Computed values

compound & symmetry & theory & C11 [GPa] & C12 [GPa] & C13 [GPa] & C22 [GPa] & C23 [GPa] & C33 [GPa] \\
\hline
Y2Pd3Ag2 & C2/m, monoclinic & DFT (r2SCAN) & 156 & 90.6 & 71.4 & 134 & 90.8 & 128 \\